Simulation summary

At the r²SCAN+U level, KMo2(PO4)3 (space group P212121) shows a net magnetic moment of 4.00 μB per formula unit.
According to r²SCAN+U, CuFeNbO6 (space group P-1) has a magnetic moment per formula unit of 0.00 μB.
At the DFT (PBEsol) level, sinoite (Si2ON2) shows a magnetic moment of 0.00 μB per formula unit.
At the DFT (PBEsol) level, Ba3Ir4Si4 (space group I-43m) shows a total magnetization of 0.00 μB per formula unit.